Calculated properties

Ti₂NbCo₃ in Amm2, orthorhombic, at 2.5 GPa by PBEsol => longest Ti–neighbour distance in the first coordination sphere 2.865 Å, volumetric strain -1.418 %